DFT results

formula	space group	case	method	remark	result
Fe3P	I-4	neutral P vacancy, P-rich	r²SCAN	-	defect formation enthalpy ΔHf 2.20 eV
amorphous Si75Ba15Al10 oxynitride with 16% N	-	-	r2SCAN+rVV10	a learned potential made the glass; the cells have voids	average Born dynamical charge of aluminum 2.76 e; average Born dynamical charge of barium 2.59 e; average Born dynamical charge of nitrogen -2.07 e; average Born dynamical charge of oxygen -1.76 e; average Born dynamical charge of silicon 3.15 e